DFT results

r2SCAN meta-GGA gives monoclinic BiSrO₂F (P2₁/m) a Cv(50 K) of 29.5 J/(mol K), a Cv(100 K) of 62.0 J/(mol K), a Cv(200 K) of 94.5 J/(mol K), a Cv(298 K) of 108.0 J/(mol K), a Cv(600 K) of 120.0 J/(mol K) and a Cv(1000 K) of 123.0 J/(mol K).